Simulation summary

LaWFe11 (No. 44) by r2SCAN → states at Fermi level with spin-orbit coupling 0.65 per eV per atom, cohesive energy with spin-orbit coupling 4.66 eV/atom
Pd6AuIn5 (No. 71) by r2SCAN → states at Fermi level with spin-orbit coupling 0.34 per eV per atom
CaTaN2 (No. 166) by r2SCAN → states at Fermi level with spin-orbit coupling 0.31 per eV per atom, cohesive energy with spin-orbit coupling 6.22 eV/atom
HfTaNb (No. 107) by r2SCAN → states at Fermi level with spin-orbit coupling 1.27 per eV per atom, cohesive energy with spin-orbit coupling 6.56 eV/atom
CaAuCdIn (No. 36) by r2SCAN → states at Fermi level with spin-orbit coupling 0.38 per eV per atom
Nb5Rh6Au (No. 71) by r2SCAN → states at Fermi level with spin-orbit coupling 0.69 per eV per atom
Ca2PtAu3Ge4 (No. 115) by r2SCAN → states at Fermi level with spin-orbit coupling 0.44 per eV per atom
Na2PaPuTe4 (P2/m) by r2SCAN+rVV10 → states at Fermi level with spin-orbit coupling 0.69 per eV per atom
Ta2FeRh (P4/mmm) by r2SCAN → states at Fermi level with spin-orbit coupling 1.01 per eV per atom, cohesive energy with spin-orbit coupling 6.44 eV/atom
CaNi3Sn2 (No. 194) by r2SCAN → states at Fermi level with spin-orbit coupling 0.49 per eV per atom
Hf2V3Fe (P63/mmc) by r2SCAN → states at Fermi level with spin-orbit coupling 0.78 per eV per atom, cohesive energy with spin-orbit coupling 5.19 eV/atom
Y11Pt4Al9 (Cmmm) by r2SCAN → states at Fermi level with spin-orbit coupling 0.43 per eV per atom, cohesive energy with spin-orbit coupling 4.86 eV/atom